Q: What does r²SCAN give for InGaAl2O6 [C2/c] (at 600 K)?
A: The median MFP of heat-carrying phonons is 17 nm, the median heat-carrier speed is 3.4 km/s and the median phonon lifetime (heat-carrying modes) is 4.6 ps.

Q: What does r²SCAN+U and HSE06 give for MgFeCr4O8 [Cm]?
A: The wavenumber of the most intense infrared band is 463 cm-1, the intensity of the strongest IR band is 1903 km/mol, the combined IR intensity of all vibrational modes is 10181 km/mol and the maximum polar-mode LO frequency ω_LO is 726 cm-1.

Task: estimate the r²SCAN result for La2NTeF [I-4m2].
Answer: rms displacement of F along c at 298 K 0.112 Å and 298 K rms displacement ⟨u_⊥c²⟩^(1/2) of fluorine atoms 0.084 Å

Q: What does r²SCAN+rVV10 give for the (001) surface of CuGaGeTe4 [I-4] (2 Te termination above CuGe, from the bulk band edges)?
A: The surface ionisation energy is 5.06 eV.

Task: estimate the r²SCAN result for CaMgIn [I4/mmm].
Answer: principal component of the electric field gradient at the calcium site -0.24 ×10²¹ V/m², Ca-site field-gradient asymmetry parameter 0.00, Ca quadrupolar coupling constant C_Q (absolute value) 0.238 MHz, highest zero-field quadrupole resonance frequency of the Ca nuclei 0.051 MHz, principal component of the electric field gradient at the magnesium site 0.89 ×10²¹ V/m² and Mg-site field-gradient asymmetry parameter 0.47

Task: estimate the HSE06@PBE result for a freestanding sheet of WMoS3Te (strained +1.6% along both in-plane axes) (remark: doubtful).
Answer: EA 4.39 eV

Task: estimate the r²SCAN result for Mg3CdO4 [I4/mmm].
Answer: elastic shear modulus 98 GPa and elastic modulus 244 GPa

Task: estimate the PBEsol result for InRuAs [P-62m] (at the lattice parameters of MgRuAs).
Answer: N(E) within ~0.2 eV of E_F 0.605 states/eV per atom

Q: What does r²SCAN give for CaNb4O11 [P6322]?
A: The 1D u_rms(Ca) at 298 K is 0.095 Å, the 1D u_rms(Nb) at 298 K is 0.075 Å and the 1D u_rms(O) at 298 K is 0.090 Å.

Q: What does r²SCAN give for PdPt15Zn4 [P4/mmm]?
A: The calculated band gap E_g is 0.00 eV.

Q: What does PBEsol give for the (100) surface of SrMgTiPt2 [I-4m2] (6.4 Å thick)?
A: The N(E) within ~0.2 eV of E_F is 0.819 states/eV per atom.

Q: What does r²SCAN+rVV10 give for NaSnN [P63mc]?
A: The m*_DOS (electrons) is 0.22 m0, the effective DOS N_c (T = 300 K) is 2.7e+18 cm⁻³, the energy separation between the two lowest conduction bands is 1.33 eV, the effective mass of holes is 1.1 m0, the density of states effective mass of holes is 6.9 m0 and the effective density of states in the valence band at room temperature is 4.6e+20 cm⁻³.